With HSE06+D3, we obtain for Sn$_2$PtS$_3$Se$_3$ [P3m1, no. 156] (P = 1.5 GPa) a V/N of 21.9 Å³/atom.
With r2SCAN, we obtain for CaLa$_2$GeO$_6$ [R$\bar{3}$, no. 148] a V/N of 13.1 Å³/atom.